Formula  Space group  Case  Theory  Remark  Result
ordered K0.5Li0.5NH2SO3  P2_1  -  r²SCAN  -  elastic constant (C46) -1.7 GPa
Hg3S2Se  Cc  -  PBEsol+D3  doubtful: it includes the strain energy of another functional's geometry  formation energy -0.22 eV per atom
SrMgAg4Ga2  R-3m  -  r²SCAN  -  shear modulus 18.6 GPa; Young's modulus 50.5 GPa; Poisson ratio 0.36; density 6.90 g/cm³; hydrostatic bulk modulus 54.5 GPa; universal anisotropy index 3.2
Sc4RhCo2Hg  R-3m  -2.4% biaxial strain in the (0001) plane  MACE-MPA-0 (machine-learned potential)  -  volume 16.9 Å³ per atom
Cs2U2S5  Cmce  -  r²SCAN+rVV10  -  formation energy -1.76 eV per atom
ordered GeS0.5Se1.5  Cm  -  r²SCAN+D3(BJ)  -  lowest optical phonon at the zone centre (negative if imaginary) 55.38 cm⁻¹
Tm3GaO6  Cmc21  -  r²SCAN  -  electron density of states mass 0.44 m_e; effective density of conduction states at 300 K 7.2e+18 per cm³; distance to the next conduction band 1.14 eV; hole mass 2.1 m_e; hole density of states mass 4.4 m_e; effective density of valence states at 300 K 2.4e+20 per cm³
KAu2P  I-42d  -0.75% biaxial strain in the (001) plane  MGGAC  -  calculated smallest direct gap 1.119 eV
Sr4Pt3Ga  Pmm2  -  r²SCAN  -  reflectance (450 nm) 44 %; reflectance (550 nm) 45 %; reflectance (633 nm) 43 %; reflectance (650 nm) 43 %
a-Hf0.8Ti0.2O1.71N0.19 in contact with GaN  -  -  r²SCAN  a learned potential made the glass  insulator density 8.033 g/cm³; insulator's optical permittivity 4.603
Rb2CeI4Cl2  C2/m  -  HSE  -  calculated band gap 1.84 eV
Ga3Al2P3S3  Pmm2  Mg-for-Al substitution  r²SCAN with HSE06 band edges  further charges may be stable  zero phonon line (electron capture at charge 0) 1.78 eV; relaxation energy (electron capture at charge 0) 0.56 eV; mean phonon energy (electron capture at charge 0) 39 meV; lower bound on the Huang Rhys factor (electron capture at charge 0) 14.3; classical barrier to nonradiative capture (electron capture at charge 0) 0.65 eV; emission peak if radiative (electron capture at charge 0) 1.21 eV
ordered Cd0.4Hg0.6Te  R3m  -  GGA-PBEsol  -  volume 34.4 Å³ per atom
Sr4YTi3O12  Im-3m  -  r²SCAN  -  field gradient's asymmetry (Ti) 0.00; quadrupole coupling size (Ti) 55.0 MHz; highest NQR line (Ti) 11.8 MHz
Sr3CoNbO7  Cm  -  r²SCAN+U  -  mean electron effective mass 0.47 electron masses
film of ScAlN2(010) (Pmc2_1) on RuAl(110) (Pm-3m)  -  -  r²SCAN+rVV10  this method missed its lab check  electronic permittivity of the film along the normal 5.24
C9H6O8Pb2  P-1  -  r²SCAN+rVV10  -  energy above hull 121 meV/atom; cohesive energy 5.28 eV/atom; density 4.11 g/cm³; formation energy with spin-orbit coupling -0.755 eV/atom
PtPd5As  P4/mmm  +0.75% biaxial strain in the (001) plane  r²SCAN+rVV10  -  density of states within about 0.2 eV of the Fermi level 0.625 states/eV per atom
Ge30Si28Se42 glass  -  -  r²SCAN+rVV10  a learned potential made the glass  harmonic heat capacity (100 K) 0.226 J/(g K); harmonic heat capacity (150 K) 0.287 J/(g K); harmonic heat capacity (200 K) 0.323 J/(g K); harmonic heat capacity (250 K) 0.345 J/(g K); harmonic heat capacity (300 K) 0.359 J/(g K); harmonic heat capacity (400 K) 0.374 J/(g K)
Y5SiS4  I4/m  (310) surface  r²SCAN  -  work function 2.58 eV
Zr2Rh2In  P4/mbm  neutral Rh-on-In antisite, 30-atom cell  r²SCAN  -  mean outward shift of the defect site's first shell of neighbours -0.089 Å; largest shift of a host atom 0.228 Å
Ac4Ir2S  R-3m  -  r²SCAN+rVV10  -  wavelength (dip in reflectance) 550 nm; reflectance (dip in reflectance) 27 %
SnTeS4  P2/c  -  r²SCAN+rVV10  -  shear modulus 19 GPa; Young's modulus 47 GPa
HfIr5Sn4  P4/mmm  -  OFR2  doubtful  density of states within about 0.2 eV of the Fermi level 0.620 states/eV per atom